DFT results

When CrRhGa2 in Fm-3m is calculated with r2SCAN, the 3d-projected electron count per Cr site in the occupied bands is 5.1, the normalized first moment of the occupied Cr 3d projected density of states about E_F is -2.60 eV, the 4d-projected electron count per Rh site in the occupied bands is 8.4, the normalized first moment of the occupied Rh 4d projected density of states about E_F is -3.29 eV, the 4s-projected electron count per Ga site in the occupied bands is 1.0 and the normalized first moment of the occupied Ga 4s projected density of states about E_F is -7.96 eV.